Computed values

With DFT (r2SCAN), we obtain for sulvanite-type copper tantalum sulfide (Cu3TaS4) a 50 K vibrational entropy of 29.6 J/(mol K), a 100 K vibrational entropy of 84.8 J/(mol K), a 200 K vibrational entropy of 180.0 J/(mol K), a 298 K vibrational entropy of 248.8 J/(mol K), a 600 K vibrational entropy of 380.8 J/(mol K) and a 1000 K vibrational entropy of 481.6 J/(mol K).
Calculations on Pt2Ga3 with Au on 4 of 8 Pt sites and Sn on 6 of 12 Ga sites with DFT (r2SCAN) (remark: it fails the test of stability) yield a volume change vs. the unreacted elements of 1.60 %, a formation energy relative to the pure elements of -0.342 eV/atom and a decomposition energy (compound minus competing phases) of 0.096 eV/atom.
Calculations on SrZn2AsP (space group Pnma) with PET-MAD, harmonic, at constant volume, on a structure that the potential relaxed and DFT didn't yield a harmonic heat capacity at 298 K by a learned potential of 118.0 J/(mol K).
Calculations on NbCo5 (space group F-43m) (at 6 GPa) with PBEsol+DMFT yield a Sommerfeld constant of 100.14 mJ/(mol K²).